Formula  Space group  Theory  Remark  Result
Rb3NbPoSe3  R3m  r2SCAN+rVV10  -  unit cell volume (hexagonal axes, Z = 3) 894.7 Å³
CoGa₃  P4₂/mnm  r2SCAN+rVV10  -  unit cell volume (16 atoms) 241.9 Å³
high quartz (SiO₂)  -  SevenNet-l3i5 (machine-learned potential)  -  unit cell volume 126.2 Å³; number of formula units Z 3
Ti2TaC3  Pnma  r²SCAN  -  unit cell volume 251.8 Å³; number of formula units Z 4
Mg15PdHf16N32  I-4m2  r²SCAN  -  unit cell volume 1436 Å³; number of formula units Z 2
Cu4ZnGe  P-1  r²SCAN  -  unit cell volume 75.11 Å³; number of formula units Z 1; volume per atom 12.52 Å³
ZrWSi  Fmmm  GGA-PBEsol  -  unit cell volume (Z = 8) 406.2 Å³
LiGaS₂  I-42d  r2SCAN+rVV10  -  unit cell volume (16 atoms) 315.4 Å³; volume per atom 19.71 Å³
Zr₅O₂N₄I₄  P-3m1  r2SCAN+rVV10  -  unit cell volume 284.4 Å³; number of atoms in the cell 15
ellisite (Tl3AsS3)  R3m  r²SCAN  -  unit cell volume (hexagonal axes, 21 atoms) 581.1 Å³; volume per atom 27.67 Å³
C₂H₆Cd  P2₁/c  HSE06+D3  -  unit cell volume (36 atoms) 390.5 Å³
corundum V2O3  R-3c  GGA-PBEsol  not the ground state  unit cell volume (hexagonal axes, 30 atoms) 283.3 Å³
Cu₂O  Pn-3m  revPBE  -  unit cell volume 82.42 Å³; number of atoms in the cell 6
solid hydrogen peroxide (H₂O₂)  -  r²SCAN  -  unit cell volume 121.6 Å³; number of formula units Z 4
CaNb₄O₈  Cm  r²SCAN  -  unit cell volume (Z = 6) 960.2 Å³
MgNi₂P₂  I4/mmm  r²SCAN  -  unit cell volume 131.0 Å³; number of formula units Z 2
BaAg₅  P6/mmm  r²SCAN  -  unit cell volume 136.1 Å³; number of atoms in the cell 6
HfWO₅  Amm2  LDA  -  unit cell volume 192.7 Å³; number of formula units Z 2; volume per atom 13.77 Å³
YZnGa₅  P4/mmm  r²SCAN  -  unit cell volume 132.1 Å³; number of formula units Z 1
Sn₃CoNi₁₂  P4/mmm  GGA-PBEsol  -  unit cell volume (16 atoms) 191.1 Å³
YCoNi₃B  C222  SevenNet-l3i5 (machine-learned potential)  -  unit cell volume (24 atoms) 297.3 Å³; volume per atom 12.39 Å³
Cs₂Li₂OIBr  I4mm  HSE06  -  unit cell volume (14 atoms) 415.5 Å³; volume per atom 29.68 Å³
Fe  Fm-3m  GGA-PBEsol  doubtful  unit cell volume 39.48 Å³; number of atoms in the cell 4
Tl₂BaO₂  R-3m  r2SCAN+rVV10  -  unit cell volume (hexagonal axes) 333.6 Å³; number of formula units Z 3